First-principles data

## Au2Cr3O12 (space group I41/a)
r²SCAN+U results
net moment per formula unit: 0.00 μB

## MgMn<sub>5</sub>O<sub>7</sub>F (space group R3m)
PBE+U results
remark: other calculations of this phase find no net moment
net moment per formula unit: 12.00 μB

## Co<sub>3</sub>Mn<sub>2</sub>O<sub>6</sub>(OH)<sub>4</sub> (space group Cm)
r²SCAN+rVV10 results
net moment per formula unit: 0.00 μB

## LaFeS<sub>3</sub> (space group R3m)
LDA results
net moment per formula unit: 0.00 μB

## CoOsGe<sub>2</sub> (space group P2<sub>1</sub>)
r2SCAN results
net moment per formula unit: 0.00 μB

## Cu<sub>2</sub>NiF<sub>8</sub> (space group Pbcn)
r²SCAN+U results
net moment per formula unit: 0.00 μB

## Mg8Cd7Sn16GeP32 (space group P-4)
HSEsol results
net moment per formula unit: 0.00 μB

## VSe2 (space group P63mc)
LDA results
net moment per formula unit: 0.36 μB

## BiScSe<sub>3</sub> (space group R3m)
rev-vdW-DF2 results
net moment per formula unit: 0.00 μB

## MnSn2O6 (space group P42/mnm)
r²SCAN+U results
net moment per formula unit: 3.00 μB

## NaCu3Co4O12 (space group Im-3)
r2SCAN results
net moment per formula unit: 2.0 μB

## Cu<sub>3</sub>V<sub>4</sub>S<sub>8</sub> (space group Cm)
r2SCAN results
net moment per formula unit: 7.00 μB

## silicon dioxide (space group P2<sub>1</sub>2<sub>1</sub>2<sub>1</sub>)
r2SCAN results
net moment per formula unit: 0.00 μB

## Cs<sub>3</sub>AlO<sub>3</sub> (space group C2/m)
r2SCAN results
net moment per formula unit: 0.00 μB

## Sr<sub>2</sub>RhF<sub>8</sub> (space group C2/m)
r2SCAN results
net moment per formula unit: 0.00 μB

## ScMn<sub>3</sub>Ag<sub>12</sub> (space group P4/mmm)
PBEsol results
remark: not the ground state
net moment per formula unit: 13.23 μB

## Cu2SnSe2S (space group Cmc21)
r²SCAN+rVV10 results
net moment per formula unit: 0.00 μB

## Ba<sub>2</sub>LuNbO<sub>6</sub> (space group P2<sub>1</sub>/c)
r2SCAN results
net moment per formula unit: 0.00 μB

## Ta<sub>2</sub>MnFe<sub>3</sub> (space group P6<sub>3</sub>/mmc)
r2SCAN results
net moment per formula unit: 2.08 μB

## LaTeCl (space group P4/nmm)
r2SCAN results
net moment per formula unit: 0.00 μB

## AgI3 (space group P-6m2)
r2SCAN results
net moment per formula unit: 0.00 μB

## Tc<sub>2</sub>CoBe<sub>3</sub> (space group P6<sub>3</sub>/mmc)
r2SCAN results
net moment per formula unit: 0.00 μB

## CsPbCoCl<sub>5</sub> (space group C2/c)
r²SCAN+U+rVV10 results
net moment per formula unit: 0.00 μB

## NaLuTe2 (space group P63/mmc)
r2SCAN results
net moment per formula unit: 0.00 μB